DFT-r2SCAN gives orthorhombic Mg2Ir (space group Pnma, No. 62) a net spin moment of 0.00 μB/atom.